When Sc3Co3InGe2 in P-62m (double counting: fixed, kelvin: 600) is calculated with PBEsol+DMFT at 600 K with a fixed double counting, paramagnetic, the E_g (DMFT, paramagnetic) is 0.0 eV, the DMFT quasiparticle mass enhancement m*/m_b is 1.80, the Sommerfeld coefficient γ per formula unit from DMFT is 30.3 mJ/(mol K²), the maximum single-axis long-lived local moment of the paramagnetic phase from DMFT is 0.60 Bohr magnetons and the largest unscreened (instantaneous) local moment along one axis within DMFT is 1.53 Bohr magnetons.
We ran PBEsol+DMFT at 600 K with a fixed double counting, paramagnetic on CoPd5Si3 in Amm2, orthorhombic (double counting: fixed, bands: pbesol, kelvin: 600) and found that its E_g (DMFT, paramagnetic) is 0.0 eV, its DMFT quasiparticle mass enhancement m*/m_b is 1.36, its Sommerfeld coefficient γ per formula unit from DMFT is 14.3 mJ/(mol K²), its maximum single-axis long-lived local moment of the paramagnetic phase from DMFT is 0.41 Bohr magnetons and its largest unscreened (instantaneous) local moment along one axis within DMFT is 1.41 Bohr magnetons.